## La3Pt2Ga3 [Cmcm]
r2SCAN results
resistivity × MFP, worst axis: 35.3 ×10⁻¹⁶ Ω m²

## KAgMnBr4 [P21/m]
r2SCAN+U+rVV10 results
electron effective mass for density of states calculations: 0.37 m0
effective conduction band density of states (300 K): 5.6e+18 cm⁻³
energy separation to the next conduction band of the same spin: 0.59 eV
effective mass of holes: 1.9 m0
density-of-states mass md* for holes: 6.8 m0
valence-band effective DOS at 300 K: 4.4e+20 cm⁻³

## (102) ZrCuSi2 surface [#129], CuSi-terminated, with Zr beneath
r2SCAN results
azimuthally averaged tensile surface stress: 0.2 N/m

## CsGaGeO4 [P63]
r2SCAN results
nearest-neighbour Ge–O distance: 1.74 Å
nearest-neighbour Ga–O distance: 1.83 Å
nearest-neighbour Cs–O distance: 3.15 Å

## LiTl4Ni4O12 [#1]
r2SCAN+U results
nearest-neighbour Li–O distance: 1.78 Å
nearest-neighbour Ni–O distance: 1.89 Å
nearest-neighbour Tl–O distance: 2.19 Å

## Ir7Al [#225]
r2SCAN results
heat of formation: -0.2 eV per atom

## TlNp(SO4)2 [#12]
r2SCAN results
local magnetic moment on Np: 3.52 μB

## LiTl2YbCl6 [#14]
r2SCAN+rVV10 results
magnetic polarization J: 0.045 T

## MgF2(100) [P42/mnm]/GeF2(011) [P212121] interface
r2SCAN+rVV10 results
interfacial work of separation: 0.530 J/m^2
minimum interfacial distance: 1.97 Å
interface dipole barrier: -0.0410 eV

## BiAlB2O6 [#5], +3.38% shear strain between [100] and [010]
GLLB-SC results
effective mass of electrons: 0.95 m0

## Zn5Te4Se [R3m]
r2SCAN results
magnetic moment: 0.0 Bohr magnetons per atom

## Ca2CdSb2 [#62]
r2SCAN+rVV10 results
energy above hull (E_hull): 0.0 meV atom⁻¹
atomization energy per atom: 3.23 eV per atom
D_calc: 4.95 g/cm3
SOC-corrected formation energy: -0.960 eV per atom

## Y3As2Se [Immm], spin-orbit: if heavy
r2SCAN results
ρph(300 K) along the best-conducting direction (r2SCAN, SOC-corrected where applicable): 16.32 uOhm cm
maximum-to-minimum directional resistivity ratio from r2SCAN with any spin-orbit coupling correction: 1.07
electrical resistivity due to phonon scattering at 77 K in the Ziman approximation, using r2SCAN with any correction for spin-orbit interaction: 2.40 uOhm cm
temperature coefficient of the phonon-limited resistivity at 300 K (r2SCAN, with any spin-orbit correction): 0.365 % per K
r2SCAN Drude scattering time τ of electrons at 300 K, including any SOC correction: 15.9 fs
plasma frequency (r2SCAN, with any SOC correction): 4.26 eV

## K2Sb(CO3)(PO4) [#11]
r2SCAN results
energy above hull (E_hull): 0.0 meV atom⁻¹
atomization energy per atom: 4.92 eV per atom
D_calc: 2.85 g/cm3
SOC-corrected formation energy: -1.988 eV per atom

## C10H10ClNO [#4]
r2SCAN+rVV10 results
effective mass of electrons: 5.50 m0

## Y3Ge2 [R-3m]
LDA (VWN) results
electronic density of states near the Fermi level (within about 0.2 eV): 1.226 states/eV per atom

## Ni3Pt [#65]
r2SCAN results
number of 3d electrons per nickel atom in filled states: 8.8
band center ε_3d − EF of occupied Ni states: -2.24 eV
number of 5d electrons per platinum atom in filled states: 9.0
band center ε_5d − EF of occupied Pt states: -3.97 eV

## BiTeS [#12]
r2SCAN with spin–orbit coupling results
remark: The undoped crystal's own electrons and holes change the coefficient by 10 μV/K or more up to 10²⁰ per cm³ at 300 K, up to 10²⁰ at 600 K and up to 10²¹ at 900 K, and the second set's often at heavier doping and lower temperature too. Those values, of which some even have their sign reversed, hang on the overlap, and on giving electrons and holes the same relaxation time. r2SCAN can close a real gap. HSE06 gives these bands no gap
undoped Seebeck coefficient along the best-conducting direction at 300 K: -118 uV/K
undoped Seebeck coefficient along the best-conducting direction at 600 K: -165 uV/K
undoped Seebeck coefficient along the best-conducting direction at 900 K: -168 uV/K
300 K undoped thermopower along the axis of second-highest σ: 46 uV/K
600 K undoped thermopower along the axis of second-highest σ: 79 uV/K
900 K undoped thermopower along the axis of second-highest σ: 100 uV/K

## ZnCoTeO6 [P-31c]
r2SCAN+U results
specific heat at constant volume at 298 K: 0.465 kJ/(kg K)

## BiPbOx glass (Bi:Pb = 68:32)
r2SCAN+rVV10 results
remark: a learned potential made the glass; the cells have voids
Cahill-Pohl minimum thermal conductivity at 300 K: 0.34 W/(m K)
high-temperature k_min from the Cahill model: 0.35 W/(m K)
speed of sound (longitudinal): 2.18 km s⁻¹
transverse sound speed cT: 1.23 km s⁻¹

## BiCuS2 [#62], Bi interstitial
r2SCAN+rVV10 with HSE06 band edges results
remark: further charges may be stable
trap level Et − Ev (+3/+1): 0.69 eV
trap depth Ec − Et (+3/+1): 0.60 eV

## Ca3Ni7B2 [R-3m], (10-11) surface, ending in Ni over Ca and B
r2SCAN results
work function φ: 3.2 eV

## CaLaPd5Sb2 [#123]
r2SCAN results
atomic volume: 21 Å³/atom

## TlSrMnCl5 [#15]
r2SCAN+U+rVV10 results
largest sphere-integrated spin magnetic moment: 4.35 μB

## TaCo4Rh [F-43m]
r2SCAN results
relative change in magnetic moment per unit volumetric strain, (dM/M)/(dV/V): 0.99
bulk modulus −V(∂P/∂V): 229 GPa

## (121) MgBeSn2As4 surface [#82]
r2SCAN+rVV10 results
surface energy: 0.9 J/m^2

## Zr3MoSi2 [#42]
vdW-DF3-opt2 results
atomic volume: 18 Å³/atom

## two-layer pseudowollastonite (calcium metasilicate) [#15], O vacancy, site 8f at 0.23 0.4 0.39
r2SCAN with HSE06 band edges results
remark: further charges may be stable
trap level Et − Ev (+1/0): 3.05 eV
trap depth Ec − Et (+1/0): 3.49 eV

## LiBiOSe [#129], -1.5% biaxial strain in the (001) plane
PBEsol results
lowest zone-center optical phonon frequency (negative if imaginary): 59.24 cm^-1
mean clamped-ion dielectric constant: 8.765
zero-frequency electronic refractive index (directional average): 2.961

## Sr2PdPt2 [#71]
the Boltzmann equation for a metal (r2SCAN, scaled by Ziman's formula, with PBEsol's spin-orbit correction) results
electrical resistivity due to phonon scattering at 77 K in the Ziman approximation, using r2SCAN with any correction for spin-orbit interaction: 5.15 uOhm cm

## Cs3AlS3 [#14]
r2SCAN+rVV10 results
energy above hull (E_hull): 0.0 meV atom⁻¹
atomization energy per atom: 3.71 eV per atom
D_calc: 3.72 g/cm3

## Pb2SmAl3O8 [#224], small electron polaron
r2SCAN results
remark: The perfect crystal gains by a distortion that a defect or a carrier set off in another calculation, so it is probably unstable at 0 K, and these numbers are for the undistorted form
trapping energy: 0.24 eV
level position below the CBM: 1.35 eV
distortion energy E_dist: 1.11 eV